With PET-OMAD-S (machine-learned potential), we obtain for Zr2In in I4/mmm a cell volume V (Z = 2) of 131.1 Å³.

With HSE06, we obtain for tetragonal intermetallic Y4CuZn in P4/mmm, #123 a unit cell volume of 158.3 Å³ and a number of atoms in the cell of 6.

With LDA, we obtain for K3Cu3As2 in R-3m a volume of the unit cell (hexagonal axes, 24 atoms) of 537.3 Å³.

With r²SCAN, we obtain for orthorhombic intermetallic Lu2Mn3Rh in Cmcm, #63 a unit-cell volume of 428.9 Å³, a number of atoms in the cell of 24 and a volume per atom of 17.87 Å³.

Calculations on monoclinic GePN3 in P2_1, #4 with r²SCAN yield a unit cell volume (Z = 2) of 119.5 Å³.

With r²SCAN+rVV10, we obtain for monoclinic intermetallic CoPdNi in C2/m, #12 a conventional cell volume of 144.9 Å³, a number of atoms in the cell of 12 and a volume per atom of 12.07 Å³.

With HSE06, we obtain for Li2AgAsS4 in I-42m a volume of the unit cell of 336.0 Å³ and a number of atoms in the cell of 16.

With r²SCAN+U, we obtain for rhombohedral nickel tin fluoride NiSnF6 in R-3, #148 a conventional cell volume (hexagonal axes, Z = 3) of 310.6 Å³ and a volume per atom of 12.94 Å³.